SrCd2C3N6 (space group C2/m) by r2SCAN => directionally averaged linear coefficient of thermal expansion (CTE) at 300 K 9.360 ×10⁻⁶ K⁻¹, heat-capacity-weighted average of the mode Grüneisen parameters at 300 K 1.086, isobaric heat capacity Cp at T = 300 K 210.4 J/(mol K), entropy at 298.15 K 254.9 J/(mol K)
ThPb3 (space group Pm-3m) by r2SCAN => E_hull 0.0 meV per atom, cohesive energy per atom 3.92 eV per atom, Fermi-level density of states 0.76 per eV per atom, unenhanced Sommerfeld coefficient γ 7.12 mJ/(mol K²), mass per unit volume 12.09 g/cm^3, formation energy with SOC -0.361 eV per atom [observed: density 12.31 g/cm³ (L12, X-ray density, X-ray powder diffraction)]
Hf8CoPd3 (space group P4/mmm) by PBEsol+DMFT => coefficient of the T-linear term in the electronic heat capacity 30.83 mJ/(mol K²)
inverse spinel Mg2SnO4 (space group Imma) by r2SCAN => S_vib(50 K) 3.5 J/(mol K), S_vib(100 K) 18.9 J/(mol K), S_vib(200 K) 63.7 J/(mol K), S_vib(298 K) 109.2 J/(mol K), S_vib(600 K) 212.8 J/(mol K), S_vib(1000 K) 297.5 J/(mol K)